ordered In₀.₅Ga₀.₅S₀.₅Te₀.₅ (No. 6), chlorine atom occupying a tellurium lattice site (4-fold site), 1 in 8
functional: GGA-PBEsol
lattice constant a: 4.504 Å
unit-cell edge length b: 4.012 Å
c lattice constant: 10.92 Å
average of the 4 shortest interatomic distances from the doping site: 2.793 Å
volumetric strain based on volume per atom: -4.603 %